Calculated properties

- SrRh3Si7 (space group R-3c, No. 167): DFT-r2SCAN energy above the convex hull 42 meV/atom, cohesive energy 5.18 eV per atom, density of states at the Fermi level 0.26 per eV per atom, bare linear specific-heat coefficient γb 6.7 mJ/(mol K²), crystallographic density Dx 5.77 g/cm^3
- Hf2Zn3Ga3 (space group Pmmm, No. 47): DFT-r2SCAN energy above the convex hull 0.0 meV/atom, cohesive energy 3.62 eV per atom, density of states at the Fermi level 0.24 per eV per atom, bare linear specific-heat coefficient γb 4.48 mJ/(mol K²), crystallographic density Dx 9.86 g/cm^3, energy of formation including the spin-orbit interaction -0.415 eV per atom
- Ba2Pd3AgIn4 (space group P-4m2): DFT-r2SCAN energy above the convex hull 28 meV/atom, cohesive energy 3.48 eV per atom, density of states at the Fermi level 0.54 per eV per atom, bare linear specific-heat coefficient γb 12.7 mJ/(mol K²), crystallographic density Dx 7.64 g/cm^3
- VSiAs (space group P4/nmm, No. 129): DFT-r2SCAN energy above the convex hull 16 meV/atom, cohesive energy 4.53 eV per atom, density of states at the Fermi level 0.16 per eV per atom, bare linear specific-heat coefficient γb 1.14 mJ/(mol K²), crystallographic density Dx 5.98 g/cm^3
- Ca2InSn (space group Fm-3m, No. 225): DFT-r2SCAN energy above the convex hull 80 meV/atom, cohesive energy 3.07 eV per atom, density of states at the Fermi level 0.53 per eV per atom, bare linear specific-heat coefficient γb 4.96 mJ/(mol K²), crystallographic density Dx 4.59 g/cm^3, energy of formation including the spin-orbit interaction -0.620 eV per atom
- Na3PoS2 (space group Ibam, No. 72): r2SCAN+rVV10 energy above the convex hull 35 meV/atom, cohesive energy 2.97 eV per atom, density of states at the Fermi level 0.38 per eV per atom, bare linear specific-heat coefficient γb 5.34 mJ/(mol K²), crystallographic density Dx 3.83 g/cm^3, energy of formation including the spin-orbit interaction -0.974 eV per atom
- Zr3Au5 (space group P4/mmm, No. 123): DFT-r2SCAN energy above the convex hull 37 meV/atom, cohesive energy 4.88 eV per atom, density of states at the Fermi level 0.47 per eV per atom, bare linear specific-heat coefficient γb 8.88 mJ/(mol K²), crystallographic density Dx 13.68 g/cm^3, energy of formation including the spin-orbit interaction -0.640 eV per atom
- Pt3Au5 (space group P2/m, No. 10): DFT-r2SCAN energy above the convex hull 38 meV/atom, cohesive energy 4.23 eV per atom, density of states at the Fermi level 0.39 per eV per atom, bare linear specific-heat coefficient γb 7.36 mJ/(mol K²), crystallographic density Dx 19.43 g/cm^3, energy of formation including the spin-orbit interaction 0.036 eV per atom
- LaMg3Al8 (space group P3m1): DFT-r2SCAN energy above the convex hull 25 meV/atom, cohesive energy 3.29 eV per atom, density of states at the Fermi level 0.34 per eV per atom, bare linear specific-heat coefficient γb 9.5 mJ/(mol K²), crystallographic density Dx 3.04 g/cm^3
- CaAg5Sn2 (space group Immm, No. 71): DFT-r2SCAN energy above the convex hull 99 meV/atom, cohesive energy 2.98 eV per atom, density of states at the Fermi level 0.37 per eV per atom, bare linear specific-heat coefficient γb 6.88 mJ/(mol K²), crystallographic density Dx 7.64 g/cm^3, energy of formation including the spin-orbit interaction -0.113 eV per atom
- LaNi2Si (space group Cmcm): DFT-r2SCAN energy above the convex hull 40 meV/atom, cohesive energy 5.10 eV per atom, density of states at the Fermi level 0.67 per eV per atom, bare linear specific-heat coefficient γb 6.32 mJ/(mol K²), crystallographic density Dx 6.87 g/cm^3
- Y2Pt3AgAl4 (space group P-4m2, No. 115): DFT-r2SCAN energy above the convex hull 45 meV/atom, cohesive energy 5.26 eV per atom, density of states at the Fermi level 0.57 per eV per atom, bare linear specific-heat coefficient γb 13.4 mJ/(mol K²), crystallographic density Dx 8.72 g/cm^3, energy of formation including the spin-orbit interaction -1.005 eV per atom